Computed values

Compound, Space group, System, Theory, Theoretical bandgap [eV]
Fe₀.₀₆₂Ga₀.₉₃₈As, F4̄3m, chemically disordered alloy, HSE06, 1.18
WMoSiGe₃, Cm, uniaxial strain ε = +1% along [100], HSE06, 0.00
FeAsO4, P-1, -, r²SCAN+U, 3.07
Zr₂TiSe₃Te₃, P3m1, -, HSE03, 0.00
Tl₃SeF, P2₁/m, -, HSE06, 0.46
Au₂Al₂S₂TeSe, P1, -, HSE06, 2.45
Rb₂CuF₆, I4/mmm, -, HSE06, 2.03
Cr2F5, C2/c, -, GW (G0W0@r²SCAN), 3.24